First-principles data

Task: estimate the PBEsol result for monoclinic MoW2GeSi5 (#8).
Answer: unit cell volume (18 atoms) 245.3 Å³

Q: What does MACE-MPA-0 (machine-learned potential) give for orthorhombic ordered HfS1.5Se0.5 (#44)?
A: The unit cell volume is 578.5 Å³ and the number of atoms in the cell is 24.

Task: estimate the r²SCAN result for cubic HfZnCuAl (#216).
Answer: unit cell volume (16 atoms) 244.4 Å³

Q: What does r²SCAN give for rhombohedral NaBiS2 (#166)?
A: The unit cell volume (hexagonal axes, Z = 3) is 286.8 Å³.

Q: What does HSE06 give for triclinic Au4SnGe3As4 (#1)?
A: The unit cell volume is 272.4 Å³ and the number of atoms in the cell is 12.

Task: estimate the r²SCAN result for cubic ScRhCd4 (#216).
Answer: unit cell volume 463.8 Å³ and number of atoms in the cell 24

Q: What does r2SCAN+rVV10 give for AuGeP (R3m)?
A: The unit cell volume (hexagonal axes, 9 atoms) is 193.0 Å³.

Q: What does r²SCAN give for monoclinic ScIn4N5 (#6)?
A: The unit cell volume is 1178 Å³, the number of formula units Z is 8 and the volume per atom is 14.72 Å³.

Task: estimate the BKS (force field) result for coesite (SiO2) (C2/c).
Answer: unit cell volume (Z = 16) 555.6 Å³

Task: estimate the CHGNet 0.3.0 (machine-learned potential) result for rhombohedral SrSnHfZrO6 (#160).
Answer: unit cell volume (hexagonal axes, Z = 3) 444.4 Å³ and volume per atom 14.81 Å³

Q: What does r²SCAN give for Eu4Ir (I41/amd)?
A: The unit cell volume (20 atoms) is 692.4 Å³.

Task: estimate the PBE result for monoclinic RbLiBi2O4 (#5).
Answer: unit cell volume 334.6 Å³ and number of formula units Z 2

Task: estimate the r2SCAN+rVV10 result for rhombohedral Zn2In2Se5 (#160).
Answer: unit cell volume (hexagonal axes, Z = 3) 677.7 Å³

Q: What does r²SCAN give for fluorite-type LuH2 (Fm-3m)?
A: The unit cell volume (Z = 4) is 124.4 Å³.

Task: estimate the r²SCAN result for Mn4FeRh5 (P4/mmm).
Answer: unit cell volume (10 atoms) 138.0 Å³

Q: What does PET-OMAD-S (machine-learned potential) give for α-Li2O?
A: The unit cell volume (12 atoms) is 96.01 Å³.

Task: estimate the r²SCAN result for NaInSn2 (P212121).
Answer: unit cell volume 479.7 Å³ and number of atoms in the cell 16

Q: What does r²SCAN give for orthorhombic TiAl2Ge (#63)?
A: The unit cell volume (16 atoms) is 256.5 Å³.

Q: What does r²SCAN give for irarsite (IrAsS) (#198)?
A: The unit cell volume (Z = 4) is 196.7 Å³ and the volume per atom is 16.39 Å³.

Task: estimate the rVV10 result for GeBi4Te7 (P-3m1).
Answer: unit cell volume (12 atoms) 417.4 Å³ and volume per atom 34.78 Å³

Q: What does rev-vdW-DF2 give for trigonal Mg2ZrN2 (#164)?
A: The unit cell volume is 68.30 Å³ and the number of atoms in the cell is 5.

Task: estimate the PBE+U result for LiCuMnO3 (C2/m).
Answer: unit cell volume 231.6 Å³, number of atoms in the cell 24 and volume per atom 9.650 Å³

Q: What does r2SCAN+rVV10 give for ZrP2Se6 (R3)?
A: The unit cell volume (hexagonal axes, Z = 3) is 734.9 Å³.

Task: estimate the PBE result for orthorhombic LuSc2F9 (#65).
Answer: unit cell volume (24 atoms) 428.6 Å³

Q: What does r²SCAN give for cubic V2MoCr (#225)?
A: The unit cell volume is 212.3 Å³ and the number of atoms in the cell is 16.

Task: estimate the HSEsol result for trigonal TaTi2SiC4 (#156).
Answer: unit cell volume (8 atoms) 99.04 Å³

Q: What does EAM (force field) give for Au2Ag (P63/mmc)?
A: The unit cell volume is 103.2 Å³ and the number of atoms in the cell is 6.

Task: estimate the AM05 result for tetragonal Ga4AlSb4As (#119).
Answer: unit cell volume (20 atoms) 553.5 Å³

Q: What does TM give for orthorhombic GaScIn2N4 (#65)?
A: The unit cell volume is 186.3 Å³ and the number of formula units Z is 2.

Task: estimate the r²SCAN result for trigonal LaAg3Sb2 (#164).
Answer: unit cell volume (Z = 1) 143.4 Å³

Q: What does rVV10 give for tetragonal CaPd2P2 (#139)?
A: The unit cell volume is 173.9 Å³ and the number of atoms in the cell is 10.

Q: What does r²SCAN give for monoclinic Na2TlInS4 (#10)?
A: The unit cell volume is 173.0 Å³ and the number of formula units Z is 1.